First-principles data

Hf₆PdZn intermetallic [#200] by r2SCAN+rVV10 => total magnetic moment 0.00 μB per formula unit
Ba2P2S6 [R-3m] by r2SCAN+rVV10 => total magnetic moment 0.00 μB per formula unit